First-principles data

Task: estimate the DFT-PBEsol result for Na2Mg2SbBi [P4mm] (remark: doubtful).
Answer: low-frequency dielectric constant 19.4